Simulation summary

- PdPuSn (P6_3/mmc): DFT (r2SCAN) Pu-site μ_spin magnitude (incl. SOC) 4.86 μ_B
- B2K3O6Pu (C2/m): DFT (r2SCAN) Pu-site μ_spin magnitude (incl. SOC) 4.28 μ_B, total spin mag. moment incl. SO coupling 4.86 μB per formula unit
- CuO3RaSr (C2/m): r²SCAN+U Cu-site μ_spin magnitude (incl. SOC) 0.51 μ_B
- Sr2Ca3Bi2Cu4O12 (I4/mmm): r²SCAN+rVV10 Cu-site μ_spin magnitude (incl. SOC) 0.39 μ_B
- IrNiTaV (Pmmm): DFT (r2SCAN) V-site μ_spin magnitude (incl. SOC) 0.96 μ_B
- EuI6Rb4 (R-3c): r²SCAN+rVV10 Eu-site μ_spin magnitude (incl. SOC) 6.90 μ_B, total spin mag. moment incl. SO coupling 6.98 μB per formula unit
- FeNiPtTi (Pmmm): DFT (r2SCAN) Ti-site μ_spin magnitude (incl. SOC) 0.70 μ_B, Fe-site μ_spin magnitude (incl. SOC) 2.60 μ_B, Ni-site μ_spin magnitude (incl. SOC) 0.28 μ_B, total spin mag. moment incl. SO coupling 1.89 μB per formula unit
- PbSe8V4 (C2/m): DFT (r2SCAN) V-site μ_spin magnitude (incl. SOC) 1.56 μ_B, total spin mag. moment incl. SO coupling 6.03 μB per formula unit
- CrMg2O6Sb (P2_1/m): r²SCAN+U Cr-site μ_spin magnitude (incl. SOC) 2.45 μ_B, total spin mag. moment incl. SO coupling 3.00 μB per formula unit
- Ag2BiCuF8 (P-1): r²SCAN+U Ag-site μ_spin magnitude (incl. SOC) 0.31 μ_B, Cu-site μ_spin magnitude (incl. SOC) 0.77 μ_B
- Br4CrTl (C2/c): r²SCAN+U+rVV10 Cr-site μ_spin magnitude (incl. SOC) 2.88 μ_B, total spin mag. moment incl. SO coupling 3.00 μB per formula unit
- CoCuSc2Sn2 (P3m1): DFT (r2SCAN) Co-site μ_spin magnitude (incl. SOC) 1.53 μ_B